Formula	Symmetry	Case	Method	Thermopower at 300 K for a doping level of 1e+18 cm⁻³ [μV/K]	Thermopower at 300 K for a doping level of 1e+19 cm⁻³ [μV/K]	Thermopower at 300 K for a doping level of 1e+20 cm⁻³ [μV/K]	Thermopower at 300 K for a doping level of 1e+21 cm⁻³ [μV/K]
Cs2Te5	Cmcm, #63	n-type carriers	HSE06+SOC	-467	-271	-99	-36
Ca2PO3N	Pnma, #62	holes in the valence band	r2SCAN+SOC	594	396	203	62